Computed values

Zn(IO3)2 in P21, at 600 K
functional: r2SCAN
cubic forces at classical thermal displacements percent of harmonic: 22
four phonon percent of heat carrying phonons scattering: 17
tunnelling percent of conductivity: 44

CsTlZn2Cl6 in C2/c
functional: r2SCAN+rVV10
band centre from the valence band top (filled shells, Zn 3d): -5.61 eV
electrons per atom (filled shells, Cl 3p): 5.7
band centre from the valence band top (filled shells, Cl 3p): -2.02 eV